DFT results

When KClF₂ [P6₃/mmc] is calculated with PET-MAD-S 1.6 (machine-learned potential), the unit cell volume is 184.4 Å³ and the number of atoms in the cell is 8.

When Mn₂CoB₂ [Cmmm] is calculated with hybrid DFT (HSE06), the cell volume V is 97.19 Å³ and the number of formula units Z is 2.

When β-Nb₂N is calculated with PET-OMAD-S (machine-learned potential), the conventional cell volume is 118.9 Å³ and the number of atoms in the cell is 9.

We ran r2SCAN+rVV10 on Ti₄NiBi₂ [I4/mcm] and found that its volume of the unit cell is 536.2 Å³, its number of atoms in the cell is 28 and its volume per atom is 19.15 Å³.

We ran DFT-PBEsol on Ni2AuAl [P4/mmm] and found that its unit cell volume (Z = 1) is 50.46 Å³.

We ran hybrid DFT (HSE06) on RbTaBr₆ [R3̄m] and found that its volume of the unit cell (hexagonal axes) is 915.0 Å³ and its number of atoms in the cell is 24.

We ran MACE-MPA-0 (machine-learned potential) on HfPdCu [P4/mmm] and found that its conventional cell volume is 97.98 Å³ and its number of atoms in the cell is 6.

When SrAg₃Si [P4/nmm] is calculated with DFT-PBEsol, the conventional cell volume (10 atoms) is 210.8 Å³.

We ran rev-vdW-DF2 on 2H-WSe₂ and found that its unit cell volume (Z = 2) is 123.8 Å³.

When MgTe [P63/mmc] is calculated with r2SCAN+rVV10, the unit cell volume is 208.0 Å³ and the number of atoms in the cell is 8.

When InAlO₃ [Cc] is calculated with BLYP, the unit cell volume (20 atoms) is 317.7 Å³.

When Ti3Mo3SnGe [R3] is calculated with DFT-PBEsol, the unit cell volume (hexagonal axes, Z = 3) is 378.0 Å³.